DFT results

Task: estimate the r2SCAN+rVV10 result for an orthorhombic Ag3Sn (001)/PbFCl-type BaHCl (001) junction.
Answer: shortest distance across 2.87 Å and interface dipole 0.14 eV

Task: estimate the r2SCAN+rVV10 result for I4/mmm TaNi2(001) on Fm-3m MgO(100).
Answer: shortest distance across 2.10 Å and interface dipole 2.38 eV

Q: What does r2SCAN+rVV10 give for an orthorhombic ZrSi (010)/SiO2 (001) (P41212) junction?
A: The shortest distance across is 1.69 Å.

Q: What does r2SCAN+rVV10 give for a cubic GaAs (100)/kesterite Cu2ZnSnS4 (100) junction?
A: The shortest distance across is 2.32 Å.

Task: estimate the r2SCAN+rVV10 result for a fcc Au (111)/cubic AlP (111)B junction, lattice match 2.
Answer: shortest distance across 2.52 Å and interface dipole -0.388 eV

Task: estimate the r2SCAN+rVV10 result for Pm-3m NiAl(110) on Pnma LaCrO3(100).
Answer: shortest distance across 1.79 Å and interface dipole 0.73 eV

Task: estimate the r2SCAN+rVV10 result for a TiSi2 (010) (Cmcm)/tetragonal Ba2OTe (001) junction.
Answer: shortest distance across 2.84 Å and interface dipole 1.34 eV

Task: estimate the r2SCAN+rVV10 result for P63/mmc Os(0001) on C2/c Y2SiO5(11-1).
Answer: shortest distance across 2.01 Å and interface dipole 2.02 eV

Q: What does r2SCAN+rVV10 give for Cmcm Hf3AlN(001) on R-3m RbSmSe2(0001)?
A: The shortest distance across is 3.63 Å and the interface dipole is 2.00 eV.

Task: estimate the r2SCAN+rVV10 result for Pnma NiGe(101) on P41212 TeO2(110).
Answer: shortest distance across 1.83 Å and interface dipole 0.220 eV

Task: estimate the r2SCAN+rVV10 result for a monoclinic TaTe2 (20-1)/α-B6O (0001) junction.
Answer: shortest distance across 2.32 Å and interface dipole 0.29 eV

Q: What does r2SCAN+rVV10 give for a cubic LaPd3 (111)/cubic BAs (111)A junction, lattice match 3?
A: The shortest distance across is 2.12 Å and the interface dipole is -1.39 eV.

Q: What does r2SCAN+rVV10 give for a β-Mn-type Mo3Al2C (110)/cubic CdS (110) junction?
A: The shortest distance across is 2.29 Å and the interface dipole is -0.16 eV.

Task: estimate the r2SCAN+rVV10 result for a MAX-phase Zr2InN (0001)/hexagonal ScAl3C3 (0001) junction.
Answer: shortest distance across 2.55 Å and interface dipole 2.00 eV

Q: What does r2SCAN+rVV10 give for a tetragonal SrNb4O6 (001)/delafossite CuCrO2 (1-102) junction?
A: The shortest distance across is 2.08 Å and the interface dipole is -0.826 eV.

Q: What does r2SCAN+rVV10 give for a brownmillerite Ba2In2O5 (100)/cubic CrN (100) junction?
A: The shortest distance across is 1.73 Å.

Task: estimate the r2SCAN+rVV10 result for a cubic ScPd3 (111)/SiO2 (101) (P41212) junction.
Answer: shortest distance across 1.99 Å and interface dipole -2.58 eV

Task: estimate the r2SCAN+rVV10 result for I-42d SiO2(100) on I-42m Cu2CdGeTe4(110).
Answer: shortest distance across 1.86 Å

Task: estimate the r2SCAN+rVV10 result for a fcc Ag (110)/tetragonal Ag4SiO4 (111) junction.
Answer: shortest distance across 2.33 Å and interface dipole -1.24 eV

Task: estimate the r2SCAN+rVV10 result for a cubic Ca (111)/trigonal Li2CeN2 (0001) junction.
Answer: shortest distance across 3.27 Å and interface dipole 0.90 eV

Task: estimate the r2SCAN+rVV10 result for an orthorhombic CrB (010)/cubic GeTe (100) junction.
Answer: shortest distance across 2.32 Å and interface dipole -0.152 eV

Task: estimate the r2SCAN+rVV10 result for a hexagonal Ti5Si3 (0001)/hexagonal MoTe2 (0001) junction.
Answer: shortest distance across 2.68 Å and interface dipole -1.77 eV

Task: estimate the r2SCAN+rVV10 result for a wurtzite-derived Mg2PN3 (100)/trigonal SiO2 (10-10) junction.
Answer: shortest distance across 1.71 Å

Task: estimate the r2SCAN+rVV10 result for a hexagonal Zr5Si3 (0001)/rhombohedral Bi2Te3 (0001) junction.
Answer: shortest distance across 2.88 Å

Task: estimate the r2SCAN+rVV10 result for a hexagonal MoN (10-10)/cubic SrO (100) junction.
Answer: shortest distance across 2.05 Å

Q: What does r2SCAN+rVV10 give for Pm-3m YPd3(100) on Fm-3m GeTe(100)?
A: The shortest distance across is 2.67 Å and the interface dipole is 0.34 eV.

Q: What does r2SCAN+rVV10 give for a cubic Nb3Sn (110)/rhombohedral RbDyO2 (10-14) junction?
A: The shortest distance across is 2.05 Å and the interface dipole is 3.30 eV.

Q: What does r2SCAN+rVV10 give for a trigonal AlPO4 (10-10)/rhombohedral Fe2O3 (01-12) junction, lattice match 2?
A: The shortest distance across is 1.75 Å.

Task: estimate the r2SCAN+rVV10 result for a tetragonal ZrSiS (001)/tetragonal ZrO2 (001) junction.
Answer: shortest distance across 2.24 Å and interface dipole 0.426 eV

Task: estimate the r2SCAN+rVV10 result for a hexagonal VP (10-10)/cubic PbS (110) junction.
Answer: shortest distance across 2.08 Å

Task: estimate the r2SCAN+rVV10 result for Pm-3m CoAl(110) on F-43m BAs(110).
Answer: shortest distance across 2.14 Å and interface dipole 0.05 eV

Task: estimate the r2SCAN+rVV10 result for Pm-3m ScAl3(110) on Pnma YScO3(001).
Answer: shortest distance across 1.96 Å and interface dipole -0.00473 eV